First-principles data

When RbVMo2O8 (space group P-3m1) is calculated with r²SCAN (remark: the magnetic order is undecided), the magnetic moment is 2.00 μB/formula unit.

We ran r2SCAN+U on La$_{2}$NiGeO$_{6}$ (space group R$\bar{3}$) and found that its magnetic moment is 0.00 μB/formula unit.

When MgNi$_{3}$GeSe$_{2}$ (space group R$\bar{3}$m) is calculated with r²SCAN (remark: the magnetic order is undecided), the magnetic moment is 0.60 μB/formula unit.

We ran AM05 on NiRuF$_{6}$ (space group P312) (remark: another spin order may be lower) and found that its magnetic moment is 4.0 μB/formula unit.

When BaPbRu$_{2}$O$_{6}$ (space group I$\bar{4}$2m) is calculated with PBEsol (remark: another spin order may be lower), the magnetic moment is 3.21 μB/formula unit.

We ran r²SCAN on Sr$_{8}$YNi (space group P$\bar{3}$m1) and found that its magnetic moment is 0.15 μB/formula unit.

We ran PBEsol on CsMnOsO$_{6}$ (space group P$\bar{3}$1m) (remark: another spin order may be lower) and found that its magnetic moment is 1.70 μB/formula unit.

When MoCrO3F2 (space group P21/m) is calculated with r²SCAN (remark: another spin order may be lower), the magnetic moment is 4.00 μB/formula unit.